Simulation summary

GaAlSe3 in Cmc21 | r2SCAN+rVV10 | energy barrier for interlayer sliding: 3.42 meV/Å^2
manganese phosphorus triselenide in R3̄ | r2SCAN+rVV10 | energy barrier for interlayer sliding: 1.45 meV/Å^2 | interlayer sliding barrier (at the harder gap if there are two): 1.45 meV/Å^2
Zr₄YK₆Se₁₀ in R3̄m | r2SCAN+rVV10 | energy barrier for interlayer sliding: 0.20 meV/Å^2 | interlayer sliding barrier (at the harder gap if there are two): 0.20 meV/Å^2
magnesium ditelluride in P3̄m1 | vdW-DF3-opt2 | energy barrier for interlayer sliding: 18.69 meV/Å^2 | interlayer sliding barrier (at the harder gap if there are two): 18.69 meV/Å^2
MnAlCl6 in C2 | r2SCAN+rVV10 | energy barrier for interlayer sliding: 0.86 meV/Å^2
Nb₂Na₃O₄ in P3̄m1 | r2SCAN+rVV10 | energy barrier for interlayer sliding: 0.45 meV/Å^2 | interlayer sliding barrier (at the harder gap if there are two): 0.45 meV/Å^2
Si₄ON₄H₂ in Cmc2₁ | r2SCAN+D4 | energy barrier for interlayer sliding: 7.25 meV/Å^2 | interlayer sliding barrier (at the harder gap if there are two): 7.25 meV/Å^2
BiAs in R3 | r2SCAN+rVV10 | energy barrier for interlayer sliding: 1.42 meV/Å^2 | interlayer sliding barrier (at the harder gap if there are two): 13.72 meV/Å^2
La₂Cs₂S₃ in R3̄m | rev-vdW-DF2 | energy barrier for interlayer sliding: 0.02 meV/Å^2 | interlayer sliding barrier (at the harder gap if there are two): 0.02 meV/Å^2
2H-vanadium diselenide | optB86b-vdW | energy barrier for interlayer sliding: 1.93 meV/Å^2 | interlayer sliding barrier (at the harder gap if there are two): 1.93 meV/Å^2